First-principles data

With r2SCAN meta-GGA, we obtain for Sc₆AsS₅ (space group C2/m, no. 12) a unit cell volume (Z = 2) of 435.6 Å³ and a volume per atom of 18.15 Å³.
With HSE06 hybrid DFT, we obtain for VNiPd6 (space group P4/mmm) a unit cell volume (8 atoms) of 112.6 Å³.
Calculations on HfNi4As4 (space group Pm) with r2SCAN+rVV10 yield a unit cell volume of 1034 Å³ and a number of formula units Z of 8.
Calculations on MgHg₃S₂Se₂ (space group Amm2, no. 38) with DFT-LDA yield a unit cell volume of 397.2 Å³ and a number of atoms in the cell of 16.
Calculations on ZnO (space group Pnma) with r2SCAN meta-GGA yield a unit cell volume of 193.1 Å³ and a number of atoms in the cell of 16.
Calculations on RhPdZnGe (space group P4mm, no. 99) with BEEF-vdW yield a unit cell volume of 59.55 Å³ and a number of atoms in the cell of 4.
With HSE06 hybrid DFT, we obtain for InPS₂Se₂ (space group P1, no. 1) a unit cell volume of 164.6 Å³ and a number of atoms in the cell of 6.
With r2SCAN meta-GGA, we obtain for CuIn (space group Pnma) a unit cell volume of 138.8 Å³, a number of atoms in the cell of 8 and a volume per atom of 17.35 Å³.
With DFT (PBEsol), we obtain for GeCrF₆ (space group R3̄, no. 148) a unit cell volume (hexagonal axes) of 323.7 Å³ and a number of atoms in the cell of 24.
With r2SCAN+rVV10, we obtain for Zn₅SeS₄ (space group R3m, no. 160) a unit cell volume (hexagonal axes) of 598.2 Å³ and a number of formula units Z of 3.
With PET-OMat-S (machine-learned potential), we obtain for In₂AlP₂Sb (space group P3m1, no. 156) a unit cell volume of 164.0 Å³ and a number of formula units Z of 1.
With r2SCAN+rVV10, we obtain for cubic perovskite CsMgCl₃ (space group Pm3̄m, no. 221) a unit cell volume of 127.7 Å³ and a number of formula units Z of 1.
Calculations on SrZn2P2 (space group P-3m1) with r2SCAN meta-GGA yield a unit cell volume of 102.3 Å³ and a number of formula units Z of 1.
Calculations on SnHg₃STe₃ (space group P3m1, no. 156) with r2SCAN meta-GGA yield a unit cell volume of 272.3 Å³ and a number of formula units Z of 1.
Calculations on W₂Nb₂Si₃Ge (space group Pm, no. 6) with DFT (PBEsol) yield a unit cell volume (8 atoms) of 123.1 Å³ and a volume per atom of 15.39 Å³.
Calculations on ZrWTe8 (space group P422) with WC yield a unit cell volume of 295.8 Å³ and a number of formula units Z of 1.
With DFT-LDA, we obtain for Al₃PBi₂ (space group P3m1, no. 156) a unit cell volume of 162.1 Å³, a number of atoms in the cell of 6 and a volume per atom of 27.02 Å³.
Calculations on MoPd₆Al (space group P4/mmm, no. 123) with r2SCAN+rVV10 yield a unit cell volume (Z = 1) of 116.5 Å³ and a volume per atom of 14.56 Å³.
With r2SCAN+rVV10, we obtain for Ti2S3 (space group C2/m) a unit cell volume (Z = 4) of 344.8 Å³.
With r2SCAN meta-GGA, we obtain for Nb3CP (space group Cmcm) a unit cell volume of 282.0 Å³ and a number of atoms in the cell of 20.
With AM05, we obtain for γ-Si3N4 (space group Fd-3m) a unit cell volume of 464.2 Å³ and a number of atoms in the cell of 56.
Calculations on MoSi2C3 (space group P3m1) with OFR2 yield a unit cell volume (Z = 1) of 67.30 Å³ and a volume per atom of 11.22 Å³.
Calculations on Mg₂GeSiN₄ (space group Pc, no. 7) with DFT-LDA yield a unit cell volume of 177.1 Å³ and a number of formula units Z of 2.
Calculations on calomel (HgCl) with r2SCAN+D4 yield a unit cell volume of 220.2 Å³ and a number of atoms in the cell of 8.